First-principles data

PBEsol+DMFT predicts that Ta2Nb2Mn3Fe (Pmm2) (m/n superlattice, m = 4, n = 4) has an electronic specific heat coefficient of 20.248 mJ/(mol K²).